DFT results

crystal & symmetry & system & method & remark & result \\
\hline
BaSr12Ag6 & Im-3 & - & r²SCAN & - & formation energy -0.15 eV per atom \\
Ca2LaPt2 & P21/m & - & r²SCAN & - & formation energy -0.93 eV per atom \\
Ir$_{5}$Sc$_{3}$B$_{2}$ & P4/mbm & - & r²SCAN & - & absorption cross section per particle volume (C$_{abs}$/V) for a small sphere immersed in water, 400 to 700 nm 12 μm²/μm³; absorption cross section per particle volume (C$_{abs}$/V) for a small sphere immersed in water, 700 to 1350 nm 2.5 μm²/μm³ \\
In$_{2}$NiPd & P4/mmm & - & LDA & - & volume per atom 15.6 Å³ per atom \\
ZnCd$_{2}$Te$_{3}$ & Cc & In incorporated on the Cd sublattice, site 4a at 0.0 0.25 0.5 & DD-RSH-CAM & further charges may be stable & transition level (+/−) above E$_{v}$ 2.10 eV; transition level (+/−) below E$_{c}$ 0.08 eV \\
AuKC$_{2}$N$_{2}$ & R-3m & - & PBEsol & - & ε(0) 3.8 \\
TbDyCu2O2Se2 & P4mm & - & r²SCAN & - & 5d orbital population per Tb atom (occupied states) 1.3; occupied Tb 5d band center relative to the valence band maximum -4.48 eV; 5d orbital population per Dy atom (occupied states) 1.3; occupied Dy 5d band center relative to the valence band maximum -4.49 eV; 3d orbital population per Cu atom (occupied states) 9.8; occupied Cu 3d band center relative to the valence band maximum -2.11 eV \\
AlIrCrTi & F-43m & - & r2SCAN + spin-orbit coupling & - & Ti orbital moment for magnetization along [1 −1 1] -0.008 μ_B; Ir orbital moment for magnetization along [1 −1 1] 0.011 μ_B \\